Pt7Pd2Bi2Te6 in R3m
functional: r2SCAN+rVV10
volume of the conventional unit cell (hexagonal axes): 1144 Å³
number of formula units Z: 3
volume per atom: 22.43 Å³

GeSi5 in P3m1
functional: DFT-PBEsol
volume of the conventional unit cell: 122.7 Å³
number of formula units Z: 1

BaMg2Si2 in I4/mmm
functional: vdW-DF
volume of the conventional unit cell (Z = 2): 249.9 Å³

LiZrPtIn in F-43m
functional: DFT-r2SCAN
volume of the conventional unit cell (Z = 4): 275.6 Å³
volume per atom: 17.23 Å³

HfTi3WC5 in R3m
functional: DFT-r2SCAN
volume of the conventional unit cell (hexagonal axes, 30 atoms): 319.5 Å³
volume per atom: 10.65 Å³

Hf2O9As2 in C2/m
functional: DFT-r2SCAN
volume of the conventional unit cell: 728.0 Å³
number of formula units Z: 4

fluorite TiO2 in Fm-3m
functional: DFT-PBE
volume of the conventional unit cell (Z = 4): 112.9 Å³

Sc2AlLaO6 in R32
functional: MACE-MPA-0 (machine-learned potential)
volume of the conventional unit cell (hexagonal axes, 30 atoms): 381.7 Å³

Sn15AcLaBa15O48 in R3m
functional: B3LYP
volume of the conventional unit cell (hexagonal axes, 240 atoms): 3564 Å³

GaNiTe2 in Pc
functional: r2SCAN+rVV10
volume of the conventional unit cell (16 atoms): 383.2 Å³

Hf4Ta3 in Imm2
functional: PET-OMat-S (machine-learned potential)
volume of the conventional unit cell (Z = 2): 289.1 Å³

MoHfSc2 in Fm-3m
functional: DFT-PBEsol
volume of the conventional unit cell: 312.0 Å³
number of formula units Z: 4
volume per atom: 19.50 Å³

HgZnAg2Cs2Se4 in C222
functional: DFT-PBEsol
remark: doubtful: it relaxed to a cell whose proportions differ from the given one's by over 8%
volume of the conventional unit cell (20 atoms): 536.7 Å³

B2 YMg in Pm-3m
functional: CHGNet 0.3.0 (machine-learned potential)
volume of the conventional unit cell (2 atoms): 55.00 Å³
volume per atom: 27.50 Å³

InAl3N2Sb2 in Cmm2
functional: BEEF-vdW
volume of the conventional unit cell (16 atoms): 324.7 Å³

Mg7S2Se3Te2 in R3m
functional: DFT-PBEsol
volume of the conventional unit cell (hexagonal axes, Z = 3): 1132 Å³

Al2Pd in Fm-3m
functional: PET-OMat-S (machine-learned potential)
volume of the conventional unit cell: 209.8 Å³
number of atoms in the cell: 12

ErIrSn in P-62m
functional: DFT-r2SCAN
volume of the conventional unit cell: 185.3 Å³
number of atoms in the cell: 9
volume per atom: 20.59 Å³

Cd4Se3S in P-43m
functional: DFT-PBEsol
volume of the conventional unit cell: 218.7 Å³
number of atoms in the cell: 8

Ni2Ir3Cu in P3m1
functional: DFT-PBE
volume of the conventional unit cell (6 atoms): 79.16 Å³

Pb2SSe in Pmm2
functional: PET-OMat-S (machine-learned potential)
volume of the conventional unit cell: 115.1 Å³
number of formula units Z: 1
volume per atom: 28.77 Å³

GaInSb2 in P3m1
functional: HSE12s
volume of the conventional unit cell: 126.9 Å³
number of formula units Z: 1
volume per atom: 31.73 Å³

D03 YMg3
functional: DFT-PBEsol
volume of the conventional unit cell (Z = 4): 382.2 Å³

orthorhombic ZnGeN2 in Pna21
functional: DFT-PBEsol
volume of the conventional unit cell: 181.2 Å³
number of formula units Z: 4